We ran r²SCAN with spin-orbit coupling on CuPt-ordered AlAs2Ga (temperature: 300, doping: 20) and found that its transport effective mass of electrons for n = 10²⁰ cm⁻³ at room temperature is 0.22 m0, its n-type PF_max (300 K, τ = 10 fs) is 1.2 μW/(cm K²), its best-axis power factor S²σ at optimal electron doping at room temperature for a relaxation time of 10 fs is 1.5 μW/(cm K²), its hole m*_cond at p = 10²⁰ cm⁻³ and 300 K is 0.53 m0, its p-type PF_max (300 K, τ = 10 fs) is 7.5 μW/(cm K²) and its best-axis power factor S²σ at optimal hole doping at room temperature for a relaxation time of 10 fs is 7.6 μW/(cm K²).